First-principles data

Task: estimate the r2SCAN result for δ-H2Y (remark: metallic, and in good metals electrons carry most of the heat).
Answer: carrier thermal conductivity at 300 K according to the Wiedemann–Franz law 46 W m⁻¹ K⁻¹, K/G 1.46, longitudinal speed of sound 6.16 km s⁻¹, sound velocity v_T (shear mode) 3.69 km s⁻¹, Debye-averaged speed of sound 4.08 km s⁻¹, Debye temp. 534 K and minimum lattice thermal conductivity 1.5 W m⁻¹ K⁻¹
Measurements on it find a Debye temperature of 537 K.

Q: What does r2SCAN give for intermetallic ZrTa2Al4 (space group I4/mmm) (remark: metallic, and in good metals electrons carry most of the heat)?
A: The carrier thermal conductivity at 300 K according to the Wiedemann–Franz law is 20 W m⁻¹ K⁻¹, the K/G is 1.45, the longitudinal speed of sound is 6.04 km s⁻¹, the sound velocity v_T (shear mode) is 3.62 km s⁻¹, the Debye-averaged speed of sound is 4.01 km s⁻¹, the Debye temp. is 460 K and the minimum lattice thermal conductivity is 1.1 W m⁻¹ K⁻¹.

Task: estimate the r2SCAN result for intermetallic CaPdAu (space group Imma) (remark: metallic, and in good metals electrons carry most of the heat).
Answer: carrier thermal conductivity at 300 K according to the Wiedemann–Franz law 67 W m⁻¹ K⁻¹, K/G 2.57, longitudinal speed of sound 4.00 km s⁻¹, sound velocity v_T (shear mode) 2.02 km s⁻¹, Debye-averaged speed of sound 2.27 km s⁻¹, Debye temp. 249 K and minimum lattice thermal conductivity 0.61 W m⁻¹ K⁻¹

Q: What does r2SCAN give for intermetallic LaPdTl (space group P-62m) (remark: metallic, and in good metals electrons carry most of the heat)?
A: The carrier thermal conductivity at 300 K according to the Wiedemann–Franz law is 10 W m⁻¹ K⁻¹, the K/G is 3.15, the longitudinal speed of sound is 3.34 km s⁻¹, the sound velocity v_T (shear mode) is 1.58 km s⁻¹, the Debye-averaged speed of sound is 1.77 km s⁻¹, the Debye temp. is 182 K and the minimum lattice thermal conductivity is 0.43 W m⁻¹ K⁻¹.

Task: estimate the r2SCAN result for the niobium hydride NbH (space group Cccm) (remark: metallic, and in good metals electrons carry most of the heat).
Answer: carrier thermal conductivity at 300 K according to the Wiedemann–Franz law 79 W m⁻¹ K⁻¹, K/G 2.77, longitudinal speed of sound 6.10 km s⁻¹, sound velocity v_T (shear mode) 3.01 km s⁻¹, Debye-averaged speed of sound 3.38 km s⁻¹, Debye temp. 461 K and minimum lattice thermal conductivity 1.4 W m⁻¹ K⁻¹

Task: estimate the r2SCAN result for intermetallic WRh6Sn (space group P4/mmm) (remark: metallic, and in good metals electrons carry most of the heat).
Answer: PBEsol Wiedemann-Franz electronic thermal conductivity κ_el at 300 K 43 W m⁻¹ K⁻¹, K/G 1.94, longitudinal speed of sound 5.74 km s⁻¹, sound velocity v_T (shear mode) 3.17 km s⁻¹, Debye-averaged speed of sound 3.54 km s⁻¹, Debye temp. 431 K and minimum lattice thermal conductivity 1.1 W m⁻¹ K⁻¹

Q: What does r2SCAN give for intermetallic Pd5Al6 (space group Immm) (remark: metallic, and in good metals electrons carry most of the heat)?
A: The carrier thermal conductivity at 300 K according to the Wiedemann–Franz law is 54 W m⁻¹ K⁻¹, the K/G is 2.46, the longitudinal speed of sound is 5.77 km s⁻¹, the sound velocity v_T (shear mode) is 2.96 km s⁻¹, the Debye-averaged speed of sound is 3.32 km s⁻¹, the Debye temp. is 401 K and the minimum lattice thermal conductivity is 1.1 W m⁻¹ K⁻¹.

Task: estimate the r2SCAN result for intermetallic MgZnSn (space group P63mc) (remark: metallic, and in good metals electrons carry most of the heat).
Answer: carrier thermal conductivity at 300 K according to the Wiedemann–Franz law 25 W m⁻¹ K⁻¹, K/G 2.67, longitudinal speed of sound 3.94 km s⁻¹, sound velocity v_T (shear mode) 1.97 km s⁻¹, Debye-averaged speed of sound 2.21 km s⁻¹, Debye temp. 238 K and minimum lattice thermal conductivity 0.57 W m⁻¹ K⁻¹

Task: estimate the r2SCAN result for intermetallic ScHfIrCu (space group F-43m) (remark: metallic, and in good metals electrons carry most of the heat).
Answer: carrier thermal conductivity at 300 K according to the Wiedemann–Franz law 20 W m⁻¹ K⁻¹, K/G 2.91, longitudinal speed of sound 4.43 km s⁻¹, sound velocity v_T (shear mode) 2.15 km s⁻¹, Debye-averaged speed of sound 2.42 km s⁻¹, Debye temp. 280 K and minimum lattice thermal conductivity 0.74 W m⁻¹ K⁻¹

Task: estimate the r2SCAN result for C2P2TiV3 (space group P3m1) (remark: metallic, and in good metals electrons carry most of the heat).
Answer: carrier thermal conductivity at 300 K according to the Wiedemann–Franz law 29 W m⁻¹ K⁻¹, K/G 1.44, longitudinal speed of sound 9.11 km s⁻¹, sound velocity v_T (shear mode) 5.47 km s⁻¹, Debye-averaged speed of sound 6.05 km s⁻¹, Debye temp. 801 K and minimum lattice thermal conductivity 2.2 W m⁻¹ K⁻¹

Q: What does r2SCAN give for Ca2Ni7P4 (space group Pmn21) (remark: metallic, and in good metals electrons carry most of the heat)?
A: The PBEsol Wiedemann-Franz electronic thermal conductivity κ_el at 300 K is 8.5 W m⁻¹ K⁻¹, the K/G is 1.93, the longitudinal speed of sound is 6.31 km s⁻¹, the sound velocity v_T (shear mode) is 3.49 km s⁻¹, the Debye-averaged speed of sound is 3.89 km s⁻¹, the Debye temp. is 489 K and the minimum lattice thermal conductivity is 1.3 W m⁻¹ K⁻¹.

Task: estimate the r2SCAN result for the chromium arsenide CrAs (space group P63/mmc) (remark: metallic, and in good metals electrons carry most of the heat).
Answer: PBEsol Wiedemann-Franz electronic thermal conductivity κ_el at 300 K 13 W m⁻¹ K⁻¹, K/G 1.54, longitudinal speed of sound 5.52 km s⁻¹, sound velocity v_T (shear mode) 3.26 km s⁻¹, Debye-averaged speed of sound 3.61 km s⁻¹, Debye temp. 421 K and minimum lattice thermal conductivity 1.0 W m⁻¹ K⁻¹

Task: estimate the r2SCAN result for Cr3Si-type AlMo3 (at a temperature of 300 K) (remark: metallic, and in good metals electrons carry most of the heat; the lattice part leaves out scattering by electrons, so may be too high).
Answer: carrier thermal conductivity at 300 K according to the Wiedemann–Franz law 34 W m⁻¹ K⁻¹, κ_L 51 W m⁻¹ K⁻¹, lattice thermal conductivity κ_pure of isotopically pure material 69 W m⁻¹ K⁻¹, lattice thermal conductivity of a polycrystal with 100 nm grains 21 W m⁻¹ K⁻¹, lattice thermal diffusivity 21 mm²/s, isochoric heat capacity Cv 2.45 MJ/(m³ K) and anharmonic phonon linewidth as a percentage of phonon frequency (weighted by heat capacity) 0.33
When it is measured, the thermal conductivity is 32.1 W/(m K).

Task: estimate the r2SCAN result for SbSc2Se (space group R-3m) (remark: metallic, and in good metals electrons carry most of the heat).
Answer: carrier thermal conductivity at 300 K according to the Wiedemann–Franz law 23 W m⁻¹ K⁻¹, K/G 1.61, longitudinal speed of sound 5.14 km s⁻¹, sound velocity v_T (shear mode) 3.00 km s⁻¹, Debye-averaged speed of sound 3.32 km s⁻¹, Debye temp. 349 K and minimum lattice thermal conductivity 0.77 W m⁻¹ K⁻¹

Task: estimate the r2SCAN result for the zirconium zinc telluride Zr6ZnTe2 (space group P-62m) (remark: metallic, and in good metals electrons carry most of the heat).
Answer: carrier thermal conductivity at 300 K according to the Wiedemann–Franz law 8.7 W m⁻¹ K⁻¹, K/G 2.07, longitudinal speed of sound 5.07 km s⁻¹, sound velocity v_T (shear mode) 2.75 km s⁻¹, Debye-averaged speed of sound 3.07 km s⁻¹, Debye temp. 327 K and minimum lattice thermal conductivity 0.75 W m⁻¹ K⁻¹

Task: estimate the r2SCAN result for the gold germanide AuGe2 (space group C2/c) (remark: metallic, and in good metals electrons carry most of the heat).
Answer: PBEsol Wiedemann-Franz electronic thermal conductivity κ_el at 300 K 45 W m⁻¹ K⁻¹, K/G 4.36, longitudinal speed of sound 3.28 km s⁻¹, sound velocity v_T (shear mode) 1.38 km s⁻¹, Debye-averaged speed of sound 1.56 km s⁻¹, Debye temp. 164 K and minimum lattice thermal conductivity 0.42 W m⁻¹ K⁻¹